Computed values

According to r2SCAN, Ga<sub>4</sub>AsSb<sub>3</sub> [P-4m2] (remark: without LO-TO splitting) has a highest phonon wavenumber at q = 0 (without LO–TO splitting) of 245 1/cm.